DFT results

r²SCAN+rVV10 predicts that triclinic In2Rb4S5 (space group P-1) has a vibrational entropy (50 K) of 94 J/(mol K), a vibrational entropy (100 K) of 206 J/(mol K), a vibrational entropy (200 K) of 361 J/(mol K), a vibrational entropy (298 K) of 462 J/(mol K), a vibrational entropy (600 K) of 648 J/(mol K) and a vibrational entropy (1000 K) of 786 J/(mol K). PBEsol+DMFT gives monoclinic As3P2SbSc3Ti3 (space group Cm) an electronic heat capacity coefficient γ of 14.20 mJ/(mol K²). r2SCAN gives trigonal CaSe3Sr2 (space group P-3m1) an entropy at 298.15 K of 231.90 J/(mol K). PBEsol+DMFT predicts that orthorhombic MoPt2Ta (space group Cmmm) has an electronic heat capacity coefficient γ of 7.976 mJ/(mol K²). r2SCAN gives YRh4P2 (space group P42/mnm) an energy above hull of 58 meV/atom, a cohesive energy of 5.65 eV/atom, a states at Fermi level of 0.60 per eV per atom, an unenhanced Sommerfeld coefficient of 9.87 mJ/(mol K²) and a density of 8.90 g/cm³. In experiments on CMn3Zn (Pm-3m), the heat capacity is 140.2 J/(mol K) (302 K). r2SCAN gives cubic CMn3Zn (space group Pm-3m) an isochoric heat capacity (50 K) of 24.0 J/(mol K), an isochoric heat capacity (100 K) of 61.5 J/(mol K), an isochoric heat capacity (200 K) of 92.0 J/(mol K), an isochoric heat capacity (298 K) of 105.0 J/(mol K), an isochoric heat capacity (600 K) of 118.5 J/(mol K) and an isochoric heat capacity (1000 K) of 122.5 J/(mol K). r2SCAN predicts that orthorhombic Al2Ca3Sn2 (space group Immm) has an energy above hull of 10 meV/atom, a cohesive energy of 3.42 eV/atom, a states at Fermi level of 0.26 per eV per atom, an unenhanced Sommerfeld coefficient of 4.34 mJ/(mol K²), a density of 3.47 g/cm³ and a formation energy with spin-orbit coupling of -0.574 eV/atom. PBEsol+DMFT gives tetragonal Al2CoCu2 (space group I4/mmm) an electronic heat capacity coefficient γ of 46.995 mJ/(mol K²).